Calculated properties

| crystal | symmetry | case | method | remark | result |
|---|---|---|---|---|---|
| amorphous Zr60Mg40 oxide | - | - | r2SCAN+rVV10 | a learned potential made the glass | harmonic heat capacity at 500 K 0.644 J g⁻¹ K⁻¹; harmonic heat capacity at 600 K 0.665 J g⁻¹ K⁻¹ |
| tetragonal K2Sc2Sb2O | I4/mmm | - | r2SCAN+rVV10 | - | ε_2^inter(3 eV) 7.2; ε_2^inter(5 eV) 3.9 |
| CsEuS2 | R-3m | - | r2SCAN+rVV10 | - | lightness in the CIE L*a*b* color space 43; a* coordinate in CIELAB color space 0.00; CIELAB b* (+ yellow, − blue) -6; chroma C* 6 |
| A15 trichromium silicide | - | - | r2SCAN | - | largest local spin moment inside an integration sphere 1.01 Bohr magnetons |
| triclinic CuMgP2O7 | P-1 | - | HSE06 | - | largest unsigned sphere-projected magnetic moment among copper sites 0.79 Bohr magnetons |
| cubic Mg4P6ON12 | I-43m | - | r2SCAN | - | B_0 155 GPa |
| tetragonal tetrapotassium decachloro-μ-oxodiruthenate | I4/mmm | H_{i}, growth conditions giving the lowest defect formation energy | r2SCAN+rVV10 with HSE06 band edges | further charges may be stable | formation energy (charge +1, Fermi level at VBM) -0.67 eV |
| olivine-type cadmium orthogermanate | Pnma | - | RPBE | - | formation energy -1.2 eV atom⁻¹ |
| tetragonal K2CoWO2(PO4)2 | P41212 | - | HSE06 | - | largest unsigned sphere-projected magnetic moment among cobalt sites 2.63 Bohr magnetons |
| orthorhombic ThCu6 | Pnma | - | r2SCAN | - | ρλ along the worst axis 19.3 ×10⁻¹⁶ Ω m² |
| cubic NpIn3 | Pm-3m | - | optPBE-vdW | - | magnetization M 0.0 μB per atom |
| tetragonal Sr2Zn4AlSi3 | P-4m2 | (112)-oriented surface, terminated by ZnSi over Sr2Zn2AlSi | r2SCAN | - | γ_surf 0.8 J m⁻² |